{"formula": "Pb2CdSnTe4", "sg": "R3m", "case": "(11-20) surface, 4.5 Å film", "xc": "DFT-HSE06", "calculated smallest direct gap [eV]": 1.709}
{"formula": "thortveitite (scandium disilicate)", "xc": "PBE0", "net magnetic moment [μB per atom]": 0.00}
{"formula": "sodium lutetium sulfide", "sg": "R-3m", "case": "vacant sulfur site", "xc": "r²SCAN with HSE06 band edges", "remark": "further charges may be stable", "unpaired electrons (charge +2)": 0.00, "unpaired electrons (charge +1)": 1, "unpaired electrons (charge 0)": 0.00}
{"formula": "KCaUCl6", "sg": "P-31c", "xc": "r²SCAN+U", "highest phonon frequency [cm-1]": 276, "highest longitudinal phonon frequency at gamma [cm-1]": 276, "mean phonon frequency [cm-1]": 134, "Debye temperature of the mean phonon frequency [K]": 258, "widest phonon gap [cm-1]": 35, "zero point energy [meV/atom]": 25.0}
{"formula": "CaCu5-type GdCu5", "xc": "DFT-r2SCAN", "largest atomic moment [μB]": 7.09, "magnetisation [T]": 0.99, "size of the spin polarisation at Fermi level [%]": 18, "lead of parallel spins over the best other order [meV per magnetic atom]": 6}
{"formula": "AgCu2GaTe4", "sg": "Amm2", "xc": "DFT-HSE06", "calculated band gap [eV]": 0.00}
{"formula": "zirconium silicate", "sg": "I41/amd", "case": "migration of the copper interstitial, zircon-type, q = +1", "xc": "DFT-r2SCAN", "migration barrier (along [0 0 1]) [eV]": 0.04, "upper bound on the migration barrier (in all three dimensions) [eV]": 2.30}
{"formula": "copper", "case": "migration of the helium interstitial", "xc": "DFT-r2SCAN", "migration barrier (in all three dimensions) [eV]": 0.09}
{"formula": "Lu2Mo3O12", "sg": "Pbcn", "case": "V on Lu's site", "xc": "r²SCAN, against HSE06's band edges", "defect's donor level, below the conduction-band bottom [eV]": 2.68, "defect's deepest level, from the nearer band edge [eV]": 2.68, "defect's acceptor level, above the valence-band top [eV]": 4.25}
{"formula": "Mg2Ir2Ga3", "sg": "C2/m", "xc": "DFT-r2SCAN", "shear modulus [GPa]": 47.1, "Young's modulus [GPa]": 123, "Poisson ratio": 0.30, "density [g/cm³]": 9.03, "hydrostatic bulk modulus [GPa]": 98.2, "universal anisotropy index": 1.4}
{"formula": "AgGaOS", "sg": "P21/c", "case": "(210) slab", "xc": "DFT-r2SCAN", "remark": "perhaps lowered by a distortion", "surface energy [J/m²]": 0.37}
{"formula": "BaSe2", "sg": "C2/c", "case": "I on Se's site, in the growth that favours it most", "xc": "r²SCAN+rVV10 with HSE06 band edges", "formation energy with Fermi level at valence band top (charge +1) [eV]": 0.40, "formation energy with Fermi level at valence band top (charge -1) [eV]": 1.87}
{"formula": "Rb4AuH3", "sg": "Fmmm", "case": "on the lattice of Cs4AuH3", "xc": "r²SCAN50", "calculated smallest direct gap [eV]": 5.262}
{"formula": "BaSr2Au2", "sg": "P4/mbm", "xc": "DFT-r2SCAN", "states at the Fermi level per eV per atom of its element (Ba 5d)": 0.94, "states at the Fermi level per eV per atom of its element (Sr 4d)": 0.51, "states at the Fermi level per eV per atom of its element (Au 5d)": 0.033}
{"formula": "Ni2PdZn8", "sg": "C2/m", "xc": "DFT-r2SCAN", "unscreened plasma energy of free electrons [eV]": 6.20, "least unscreened plasma energy over polarisations [eV]": 5.40, "lowest plasmon [eV]": 13.56, "plasmonic quality −ε1/ε2 at 633 nm": 0.25, "sunlight absorbed by an opaque piece [%]": 32, "daylight through a 10 nm film [%]": 24}
{"formula": "Sr2Au4GeSi3", "sg": "P-4m2", "xc": "DFT-r2SCAN", "field gradient Vzz (Sr) [×10²¹ V/m²]": 2.13, "field gradient's asymmetry (Sr)": 0.17, "quadrupole coupling size (Sr) [MHz]": 15.7, "highest NQR line (Sr) [MHz]": 2.62, "field gradient Vzz (Ge) [×10²¹ V/m²]": -8.93, "field gradient's asymmetry (Ge)": 0.00}